Simulation summary

Within r²SCAN+rVV10 with HSE06 band edges, the rhombohedral zirconium dichloride (0001)/cubic germanium(100) heterojunction, fit 2 is found to have a valence band discontinuity ΔE_v (positive if higher in ZrCl₂) of -0.222 eV and a conduction band discontinuity ΔE_c (positive if higher in ZrCl₂) of 0.475 eV.
R-3m RbHoO2(10-14) on I-42d CuInSe2(101) was studied in r²SCAN+rVV10 with HSE06 band edges (remark: 4f levels left out), where its valence band discontinuity ΔE_v (positive if higher in RbHoO₂) equals -1.07 eV and its conduction band discontinuity ΔE_c (positive if higher in RbHoO₂) equals 3.25 eV.
the indium monoselenide (0001) (P6̄m2)/cubic polonium dioxide (111) heterojunction was studied in r²SCAN+rVV10 with HSE06 band edges, where its valence band discontinuity ΔE_v (positive if higher in InSe) equals 0.894 eV.
the trigonal lithium hexafluorozirconate (101̄0)/hexagonal aluminum nitride (101̄0) heterojunction was studied in r²SCAN+rVV10 with HSE06 band edges, where its valence band discontinuity ΔE_v (positive if higher in Li₂ZrF₆) equals -5.56 eV and its conduction band discontinuity ΔE_c (positive if higher in Li₂ZrF₆) equals -2.22 eV.
Within r²SCAN+rVV10 with HSE06 band edges, the orthorhombic strontium hafnate (001)/rhombohedral double perovskite Ba₂BiSbO₆(101̄4) heterojunction is found to have a valence band discontinuity ΔE_v (positive if higher in SrHfO₃) of -1.63 eV and a conduction band discontinuity ΔE_c (positive if higher in SrHfO₃) of 1.41 eV.
Within r²SCAN+rVV10 with HSE06 band edges, the orthorhombic iron diphosphide (010)/orthorhombic lanthanum rhodate (110) heterojunction is found to have a valence band discontinuity ΔE_v (positive if higher in FeP₂) of -0.204 eV and a conduction band discontinuity ΔE_c (positive if higher in FeP₂) of -0.736 eV.
Within r²SCAN+rVV10 with HSE06 band edges, the orthorhombic LaAsTe(100)/orthorhombic Bi₂GeO₅(110) heterojunction is found to have a valence band discontinuity ΔE_v (positive if higher in LaAsTe) of 2.89 eV.
the hexagonal beryllium oxide (101̄0)/orthorhombic barium zinc oxysulfide (110) heterojunction was studied in r²SCAN+rVV10 with HSE06 band edges, where its valence band discontinuity ΔE_v (positive if higher in BeO) equals -3.34 eV and its conduction band discontinuity ΔE_c (positive if higher in BeO) equals 2.87 eV.
Pca21 HfO2(110) on I-42d SiO2(100), fit 2 was studied in r²SCAN+rVV10 with HSE06 band edges, where its valence band discontinuity ΔE_v (positive if higher in HfO₂) equals -0.0724 eV and its conduction band discontinuity ΔE_c (positive if higher in HfO₂) equals -1.86 eV.
the tetragonal K₂HgO₂(001)/orthorhombic SrCaSi(001) heterojunction was studied in r²SCAN+rVV10 with HSE06 band edges, where its valence band discontinuity ΔE_v (positive if higher in K₂HgO₂) equals -2.86 eV and its conduction band discontinuity ΔE_c (positive if higher in K₂HgO₂) equals -0.42 eV.
the hexagonal tungsten diselenide (0001)/orthorhombic ScAlN₂(100) [wurtzite (11-20)] heterojunction was studied in r²SCAN+rVV10 with HSE06 band edges, where its valence band discontinuity ΔE_v (positive if higher in WSe₂) equals -0.695 eV and its conduction band discontinuity ΔE_c (positive if higher in WSe₂) equals -3.49 eV.
the monoclinic zinc metavanadate (001)/rhombohedral alumina(011̄2) heterojunction was studied in r²SCAN+rVV10 with HSE06 band edges, where its valence band discontinuity ΔE_v (positive if higher in ZnV₂O₆) equals -0.194 eV and its conduction band discontinuity ΔE_c (positive if higher in ZnV₂O₆) equals -4.81 eV.
Within r²SCAN+rVV10 with HSE06 band edges, the tetragonal PZT 50/50 (110) [perovskite (100)]/trigonal BaMg₂Bi₂(0001) heterojunction is found to have a valence band discontinuity ΔE_v (positive if higher in Pb₂ZrTiO₆) of -3.31 eV.
P2/c InNbO4(010) on 4H SiC(11-20) was studied in r²SCAN+rVV10 with HSE06 band edges, where its valence band discontinuity ΔE_v (positive if higher in InNbO₄) equals -2.32 eV and its conduction band discontinuity ΔE_c (positive if higher in InNbO₄) equals -0.595 eV.
the hexagonal molybdenum ditelluride (0001)/orthorhombic tin monosulfide (100) heterojunction was studied in r²SCAN+rVV10 with HSE06 band edges, where its valence band discontinuity ΔE_v (positive if higher in MoTe₂) equals -0.36 eV.
the tetragonal Cu₂CdSiTe₄(110)/orthorhombic lanthanum yttrium oxide (100) heterojunction was studied in r²SCAN+rVV10 with HSE06 band edges, where its valence band discontinuity ΔE_v (positive if higher in Cu₂CdSiTe₄) equals 1.97 eV and its conduction band discontinuity ΔE_c (positive if higher in Cu₂CdSiTe₄) equals -3.25 eV.
Within r²SCAN+rVV10 with HSE06 band edges, the monoclinic CuNbO₃(110)/indium monoselenide (0001) (P6₃/mmc) heterojunction is found to have a valence band discontinuity ΔE_v (positive if higher in CuNbO₃) of -0.66 eV and a conduction band discontinuity ΔE_c (positive if higher in CuNbO₃) of 0.46 eV.
Within r²SCAN+rVV10 with HSE06 band edges, the tetragonal lithium hydroxide (001)/monoclinic hafnium trisulfide (001) heterojunction is found to have a valence band discontinuity ΔE_v (positive if higher in LiOH) of 0.236 eV and a conduction band discontinuity ΔE_c (positive if higher in LiOH) of 4.49 eV.
Within HSE06 hybrid DFT, I-42d AgInTe2(110) on F-43m CdTe(110) (remark: not checked against measurements) is found to have a valence band discontinuity ΔE_v (positive if higher in AgInTe₂) of 0.29 eV and a conduction band discontinuity ΔE_c (positive if higher in AgInTe₂) of -0.20 eV.
Within r²SCAN+rVV10 with HSE06 band edges, Fm-3m LiCl(100) on F-43m CdTe(110) is found to have a valence band discontinuity ΔE_v (positive if higher in LiCl) of -2.72 eV and a conduction band discontinuity ΔE_c (positive if higher in LiCl) of 3.88 eV.
P-4m2 Ga2AsP(100) [zincblende (110)] on C2/m Ga2O3(100) was studied in r²SCAN+rVV10 with HSE06 band edges, where its valence band discontinuity ΔE_v (positive if higher in Ga₂AsP) equals 2.96 eV and its conduction band discontinuity ΔE_c (positive if higher in Ga₂AsP) equals 0.55 eV.
Within r²SCAN+rVV10 with HSE06 band edges, Pa-3 RuS2(100) on P42/nmc ZrO2(001) is found to have a valence band discontinuity ΔE_v (positive if higher in RuS₂) of 2.39 eV and a conduction band discontinuity ΔE_c (positive if higher in RuS₂) of -1.56 eV.
Within r²SCAN+rVV10 with HSE06 band edges, the t-ZrO₂(100)/tetragonal tin monoxide (001) heterojunction is found to have a valence band discontinuity ΔE_v (positive if higher in ZrO₂) of -2.92 eV and a conduction band discontinuity ΔE_c (positive if higher in ZrO₂) of 2.53 eV.
Within r²SCAN+rVV10 with HSE06 band edges, the B1 magnesium oxide (100)/tetragonal Ba₂ZnN₂(001) heterojunction is found to have a valence band discontinuity ΔE_v (positive if higher in MgO) of -2.49 eV and a conduction band discontinuity ΔE_c (positive if higher in MgO) of 3.02 eV.
the cubic gallium antimonide (110)/trigonal silica(011̄1) heterojunction was studied in r²SCAN+rVV10 with HSE06 band edges, where its valence band discontinuity ΔE_v (positive if higher in GaSb) equals 4.25 eV and its conduction band discontinuity ΔE_c (positive if higher in GaSb) equals -3.00 eV.
Within r²SCAN+rVV10 with HSE06 band edges, the monoclinic germanium disulfide (001)/cubic sodium bromide (110) heterojunction is found to have a valence band discontinuity ΔE_v (positive if higher in GeS₂) of -0.20 eV and a conduction band discontinuity ΔE_c (positive if higher in GeS₂) of -2.08 eV.
the tetragonal Si₃Ge(110) [diamond structure (100)]/rhombohedral Ba₃W₂O₉(112̄3) heterojunction was studied in r²SCAN+rVV10 with HSE06 band edges, where its valence band discontinuity ΔE_v (positive if higher in Si₃Ge) equals 3.98 eV and its conduction band discontinuity ΔE_c (positive if higher in Si₃Ge) equals -0.115 eV.
P21/c HfO2(10-1) on I41/a SrZnF4(101) was studied in r²SCAN+rVV10 with HSE06 band edges, where its valence band discontinuity ΔE_v (positive if higher in HfO₂) equals 2.60 eV and its conduction band discontinuity ΔE_c (positive if higher in HfO₂) equals 0.61 eV.
the orthorhombic La₂TiO₅(001)/cubic silicon(110) heterojunction was studied in r²SCAN+rVV10 with HSE06 band edges, where its valence band discontinuity ΔE_v (positive if higher in La₂TiO₅) equals -3.36 eV and its conduction band discontinuity ΔE_c (positive if higher in La₂TiO₅) equals 0.619 eV.
the monoclinic strontium metaniobate (101)/monoclinic Ag₂SiS₃(101̄) heterojunction was studied in r²SCAN+rVV10 with HSE06 band edges, where its valence band discontinuity ΔE_v (positive if higher in SrNb₂O₆) equals -2.81 eV and its conduction band discontinuity ΔE_c (positive if higher in SrNb₂O₆) equals -0.802 eV.
Within r²SCAN+rVV10 with HSE06 band edges, the tetragonal InGaSb₂(100) [zincblende (110)]/cubic barium telluride (100) heterojunction is found to have a valence band discontinuity ΔE_v (positive if higher in InGaSb₂) of 1.04 eV and a conduction band discontinuity ΔE_c (positive if higher in InGaSb₂) of -0.895 eV.
Within r²SCAN+rVV10 with HSE06 band edges, the cubic gallium nitride (110)/orthorhombic arsenic pentoxide (110) heterojunction is found to have a valence band discontinuity ΔE_v (positive if higher in GaN) of 1.61 eV and a conduction band discontinuity ΔE_c (positive if higher in GaN) of 0.826 eV.